Calculated properties

formula; space group; method; unit cell volume [Å³]; number of formula units Z
YSc₂N₃; Cmcm; PET-OMat-S (machine-learned potential); 355.9; 4